Crystal  Symmetry  Case  Method  Lowest Γ-point phonon frequency excluding acoustic modes (imaginary reported as negative) [cm⁻¹]
tetragonal TaPb2O4  #139  under 2 GPa pressure  GGA-PBEsol  22.08